DFT results

formula  symmetry  method  remark  net moment [μB/atom]
MnCuZn2Sb2  P-4m2  DFT (r2SCAN)  -  0.00
K<sub>2</sub>Fe<sub>2</sub>O(AsO<sub>4</sub>)<sub>2</sub>  Pnma  r2SCAN+U  -  0.00
NaLiSbBr<sub>4</sub>  I-4m2  r2SCAN+rVV10  the magnetic order is undecided  0.00
CsCoCl<sub>4</sub>  P2<sub>1</sub>/c  r2SCAN+U+rVV10  -  0.33
Li<sub>6</sub>SiCl<sub>2</sub>  Immm  DFT (r2SCAN)  -  0.00
Br<sub>3</sub>Cl  Pma2  r2SCAN+D4  -  0.00
Li<sub>2</sub>PdF<sub>6</sub>  P-31m  r2SCAN+rVV10  -  0.00
CsCuZrTeSe2  Cmcm  r2SCAN+rVV10  -  0.00
BaSrAuN  Cmcm  r2SCAN+rVV10  -  0.00
As<sub>4</sub>Te<sub>5</sub>I<sub>2</sub>  R-3m  r2SCAN+D4  -  0.00
A-type Pr<sub>2</sub>O<sub>3</sub>  -  DFT (r2SCAN)  4f moments left out  0.00
Fe<sub>4</sub>Cl<sub>13</sub>  P-1  r2SCAN+rVV10  -  1.12
GaAlI<sub>2</sub>Cl<sub>2</sub>  Cmcm  r2SCAN+D4  -  0.00
Y<sub>3</sub>Au<sub>2</sub>  P4/mbm  DFT (r2SCAN)  -  0.00
Rh<sub>5</sub>Zn<sub>2</sub>In<sub>33</sub>Ga<sub>4</sub>  P4  DFT (r2SCAN)  -  0.00
Fe<sub>2</sub>Ge  Pbcm  DFT (r2SCAN)  -  1.66
YHg<sub>2</sub>Tl  P4/mmm  DFT (r2SCAN)  -  0.00
CaScAu<sub>2</sub>  Fm-3m  r2SCAN+rVV10  -  0.00
LaN  P4/nmm  vdW-DF-cx  -  0.00
RuOsGe<sub>3</sub>  P-4c2  r2SCAN+rVV10  -  0.00
SnMo<sub>3</sub>S<sub>3</sub>  P6<sub>3</sub>/m  r2SCAN+rVV10  -  0.00
MnGeP2  I-42d  DFT (r2SCAN)  -  0.00
Cs<sub>2</sub>Sn<sub>2</sub>O<sub>3</sub>  Pnma  r2SCAN+rVV10  -  0.00
Ba2Pd4GaSn  Pmm2  DFT (r2SCAN)  -  0.00
NaFe11O17  R3m  r2SCAN+U  -  0.00
TlOCl  Pmmn  DFT (r2SCAN)  -  0.00
Cs<sub>2</sub>LiLuBr<sub>6</sub>  Fm-3m  r2SCAN+rVV10  -  0.00
NpB<sub>12</sub>  Fm-3m  DFT (r2SCAN)  -  0.27
CoMnFe<sub>2</sub>O<sub>6</sub>  R3  r2SCAN+U  -  0.00
U<sub>3</sub>CS<sub>2</sub>  P-3m1  DFT (r2SCAN)  the magnetic order is undecided  0.00
LiCdBO3  P-1  DFT (PBE)  -  0.00
Mn<sub>3</sub>O<sub>2</sub>F<sub>2</sub>  I4<sub>1</sub>md  r2SCAN+U  -  0.00